Formula; Method; Remark; Result
film of RbLaO2(10-11) on InSe(0001) (P63/mmc); r2SCAN+rVV10 with HSE06 band edges; -; "valence band offset of RbLaO2 with respect to InSe 0.379 eV; conduction band offset of RbLaO2 with respect to InSe 4.00 eV"
film of AlF3(01-12) on KAlF4(001); r2SCAN+rVV10 with HSE06 band edges; -; "valence band offset of AlF3 with respect to KAlF4 -5.68 eV; conduction band offset of AlF3 with respect to KAlF4 -4.63 eV"
film of RbSmS2(10-14) on Te(10-10); r2SCAN+rVV10 with HSE06 band edges; 4f levels left out; "valence band offset of RbSmS2 with respect to Te -0.99 eV; conduction band offset of RbSmS2 with respect to Te 1.69 eV"
film of ZnGeAs2(110) on Ge(110); r2SCAN+rVV10 with HSE06 band edges; -; "valence band offset of ZnGeAs2 with respect to Ge -0.467 eV; conduction band offset of ZnGeAs2 with respect to Ge -0.117 eV"
I4/mmm RbAgO(101) on Pmc21 ScAlN2(100) [wurtzite (11-20)]; r2SCAN+rVV10 with HSE06 band edges; -; "valence band offset of RbAgO with respect to ScAlN2 0.939 eV; conduction band offset of RbAgO with respect to ScAlN2 -0.390 eV"
film of BaO(100) on trigonal La2O3(0001); r2SCAN+rVV10 with HSE06 band edges; -; "valence band offset of BaO with respect to La2O3 0.675 eV; conduction band offset of BaO with respect to La2O3 -1.37 eV"
film of AgInSe2(110) on InP(110); r2SCAN+rVV10; not checked against measurements; "valence band offset of AgInSe2 with respect to InP 0.07 eV; conduction band offset of AgInSe2 with respect to InP -0.64 eV"
film of hexagonal CuI(11-20) on ZnAl2S4(100); r2SCAN+rVV10 with HSE06 band edges; -; "valence band offset of CuI with respect to ZnAl2S4 2.20 eV; conduction band offset of CuI with respect to ZnAl2S4 1.38 eV"
film of MgF2(101) on Ca2GeO4(100); r2SCAN+rVV10 with HSE06 band edges; -; "valence band offset of MgF2 with respect to Ca2GeO4 -2.91 eV; conduction band offset of MgF2 with respect to Ca2GeO4 1.27 eV"
film of GaP(110) on Ga2AsP(100) [zincblende (110)]; r2SCAN+rVV10 with HSE06 band edges; not checked against measurements; "valence band offset of GaP with respect to Ga2AsP -0.37 eV; conduction band offset of GaP with respect to Ga2AsP 0.08 eV"
film of MgTe2O5(001) on tetragonal ZrO2(001); r2SCAN+rVV10 with HSE06 band edges; -; "valence band offset of MgTe2O5 with respect to ZrO2 2.06 eV; conduction band offset of MgTe2O5 with respect to ZrO2 -0.359 eV"
film of BeSe(110) on ZnSe2(110); r2SCAN+rVV10 with HSE06 band edges; -; "valence band offset of BeSe with respect to ZnSe2 -0.72 eV; conduction band offset of BeSe with respect to ZnSe2 0.96 eV"